Calculated properties

Crystal	Symmetry	Case	Method	Third- to second-order force ratio F3/F2 in percent at classical thermal displacements	Percent 4-phonon contribution to τ⁻¹ of heat-carrying phonons	Coherence contribution to lattice thermal conductivity in percent
Mg4GeSi	R-3m	at 600 K	r2SCAN meta-GGA	28	11	9
Ge4Te3Se	R3m	at 300 K	r²SCAN+rVV10	24	11	7